Computed values

K2N2Se (space group C2/c, monoclinic)
functional: r²SCAN
electronic band gap at the r2SCAN level without SOC: 1.96 eV

Sr2ScGaS5 (space group Cmc21, orthorhombic)
functional: r²SCAN
electronic band gap at the r2SCAN level without SOC: 2.28 eV